We ran DFT (r2SCAN) on PdNbSi in Pnma (+2.4% biaxial strain parallel to (010)) and found that its maximum first-shell Pd–neighbour separation r_max is 2.529 Å and its (010) out-of-plane strain is -2.965 %.